## Cmc21 Ag2GeS3(110) on F-43m GaSb(110)
r²SCAN+rVV10 results
work of separation: 0.86 J/m²
shortest distance across: 2.30 Å
interface dipole: 0.58 eV

## Cs₉(CN)₂I₇ in C2/m, no. 12
r²SCAN results
volume: 42.2 Å³ per atom

## ScTiSb in I4/mmm, no. 139
r²SCAN results
log moment slope with log volume: 3.31
hydrostatic bulk modulus: 82.8 GPa

## Rb₂Co₂RhS₄ in Fmmm, no. 69
r²SCAN shifted to the HSE06 gap results
theoretical onset above band gap: 0.07 eV
onset of direct absorption at 10 per μm: 1.70 eV
direct absorption at 589 nm: 27 per μm
efficiency of an ideal solar cell 0.5 μm thick by direct absorption: 28.6 %

## film of tetrapalladium sulfide (100) (P4̄2₁c) on AlGa₃N₄(010) (Cm) [wurtzite (11-20)]
r²SCAN+rVV10 results
remark: this method failed a lab check: work of separation
work of separation: 2.49 J/m²

## Ti5IrZn4 in P4/mmm
r²SCAN results
unscreened plasma energy of free electrons: 2.63 eV
least unscreened plasma energy over polarisations: 1.25 eV
lowest plasmon: 15.18 eV
plasmonic quality −ε1/ε2 at 633 nm: 0.06
sunlight absorbed by an opaque piece: 45 %
daylight through a 10 nm film: 24 %

## Sr₂Zn₃InAl₄ in P4̄m2, no. 115
r²SCAN results
elastic constant (C11): 113 GPa
elastic constant (C12): 13.2 GPa
elastic constant (C13): 43.4 GPa
elastic constant (C33): 96.8 GPa
elastic constant (C44): 46.6 GPa
elastic constant (C66): 38.0 GPa

## Sr₃BaS₄ in Pm3̄m, no. 221
DD-RSH-CAM results
theoretical smallest direct gap: 4.089 eV

## CoRu in Pmma
r²SCAN results
interband ε2 (3 eV): 24
interband ε2 (5 eV): 7.0

## CoCrI₆ in C2/c, no. 15
r²SCAN+U+rVV10 results
mean Bader charge (Co): 0.89 e
mean Bader charge (Cr): 1.24 e
mean Bader charge (I): -0.36 e

## Dy3TaO7 in C2221
r²SCAN results
remark: signs depend on the cell's orientation
electrons' part of the Pockels coefficient (r41): 0.04 pm/V
electrons' part of the Pockels coefficient (r63): 0.04 pm/V
electrons' part of the Pockels coefficient (r52): 0.04 pm/V

## La₃Pt₂Ag₂Ge₄ in Immm, no. 71
r²SCAN results
states at the Fermi level per eV per atom of its element (La 5d): 0.78
states at the Fermi level per eV per atom of its element (La 4f): 0.10
states at the Fermi level per eV per atom of its element (Pt 5d): 0.34
states at the Fermi level per eV per atom of its element (Ag 4d): 0.10
states at the Fermi level per eV per atom of its element (Ge 4s): 0.022
states at the Fermi level per eV per atom of its element (Ge 4p): 0.58

## Ni₅AlSe₂ in I4/mmm, no. 139
r²SCAN+D3(BJ) results
formation energy: -0.43 eV per atom

## C28H32Br2CuN8O2 in P-1
r²SCAN+rVV10 results
bulk modulus: 15 GPa

## HfB₁₂(110) surface in Fm3̄m, no. 225, outermost layer HfB₂, subsurface 5 B and, on the other side, outermost layer 5 B, subsurface 5 B
r²SCAN results
mean surface energy: 2.80 J/m²
mean tensile surface stress averaged over directions: 1.6 N/m

## NaEuHgSb in F4̄3m, no. 216
r²SCAN+rVV10 shifted to the HSE06 gap results
direct absorption at 589 nm: 80 per μm
efficiency of an ideal solar cell 0.5 μm thick by direct absorption: 23.8 %

## Sr4Hf3SnO12 in P-1, at 600 K
r²SCAN results
frequency below which heat is carried in 100 nm grains (50%): 73 cm-1
frequency below which heat is carried in 100 nm grains (90%): 333 cm-1

## La₃Ru₂Sn₃ in C2/m, no. 12
r²SCAN results
magnetic moment: 0.00 μB per atom

## CaAs2O6 in P-31m, (10-10) surface, ending in half a plane of CaO2 over As, from the bulk band edges
r²SCAN results
surface ionization energy: 7.28 eV

## Y₃Ga₅SiO₁₄ in P3, no. 143
r²SCAN results
theoretical band gap: 4.40 eV

## CrTi₂N₄(111) surface in Fd3̄m, no. 227
r²SCAN results
work function: 3.66 eV

## Ba₂Sr₂In₃ in R3̄m, no. 166
r²SCAN results
formation energy: -0.47 eV per atom

## Na₂MnU₂(C₂O₄)₆·4H₂O in P1̄, no. 2
r²SCAN+U results
bulk over shear modulus: 2.33
longitudinal sound speed: 4.55 km/s
transverse sound speed: 2.37 km/s
mean sound speed: 2.66 km/s
Debye temperature: 354 K
minimum lattice thermal conductivity: 1.0 W/(m K)

## NaLaTiO4 in P4/nmm, electrons
HSE06 + SOC results
Seebeck coefficient at 600 K (doping 1e+18 per cm³): -622 μV/K
Seebeck coefficient at 600 K (doping 1e+19 per cm³): -424 μV/K
Seebeck coefficient at 600 K (doping 1e+20 per cm³): -226 μV/K
Seebeck coefficient at 600 K (doping 1e+21 per cm³): -54 μV/K

## HoNiAl in P6̄2m, no. 189
r²SCAN results
states at the Fermi level: 0.76 per eV per atom

## PdPtB in P2/m, no. 10
r²SCAN results
states at the Fermi level per eV per atom of its element (Pd 4d): 0.16
states at the Fermi level per eV per atom of its element (Pt 5d): 0.19
states at the Fermi level per eV per atom of its element (B 2p): 0.19

## C28H34CdN6O10 in P-1
r²SCAN+rVV10 results
theoretical least direct gap: 3.55 eV

## Hg₄STe₃ in P4̄m2, no. 115, Sb_Te (site 2 of 2), x_Sb = 16.7%
GGA-PBEsol results
theoretical gap between filled and empty levels: 0.000 eV

## amorphous Ge22Te63Se15
r²SCAN+rVV10 results
remark: a learned potential made the glass
density: 5.274 g/cm³
Young's modulus: 19.312 GPa
mean coordination: 2.543
mean bond length: 2.643 Å
formation energy: 0.021 eV/atom

## In3Se4 in R-3m, Se 3d core level, reference: 2H-NbSe2, in space group 194
r²SCAN results
binding energy from the Fermi level: 53.87 eV
binding energy shift: 0.77 eV
initial state part of the shift: 0.74 eV
screening part of the shift: 0.03 eV

## Ca3Sn2Se2S3 in I4/mmm
r²SCAN+rVV10 results
formation energy: -1.62 eV per atom

## BaNi₂Ge₂ in Cmcm, no. 63
r²SCAN results
electrons per atom (filled shells, Ge 4p): 3.3
band centre from the Fermi level (filled shells, Ge 4p): -2.96 eV